Simulation summary

Sc4C2Bi (R-3m) | r²SCAN | R at λ = 450 nm 36 % | R at λ = 550 nm 43 % | R at λ = 633 nm 45 % | R at λ = 650 nm 44 %
C2HAgN4O2 (P2_1/c) | r2SCAN+rVV10 | C11 27.8 GPa | C12 15.3 GPa | C13 12.6 GPa | C22 75.2 GPa | C23 39.0 GPa | C33 62.7 GPa
La6Rh2In (C2/m) | r²SCAN | ΔEf -0.5 eV per atom
WTe2 on PtSe2 | r2SCAN+rVV10 with HSE06 band edges (remark: this method failed a lab check: barrier for holes) | VBM of PtSe2 relative to WTe2 -0.996 eV
CaMg4S5 (C2/m), temperature: 300 K | r²SCAN | median free path ℓ of the phonons that carry heat 14 nm | median speed of heat-carrying phonons 3.6 km/s | median τ of heat-carrying phonons 3.9 ps
CaZrAs (P4/nmm) | r²SCAN | mean Ca Bader volume 14.8 Å3 | mean Zr Bader volume 20.0 Å3 | mean As Bader volume 35.4 Å3
In2SSe2 (Cc) | BEEF-vdW | volume 31 Å^3/atom
Ba8CuAu2 (C2/m) | r²SCAN | crystal density 4.51 g/cm³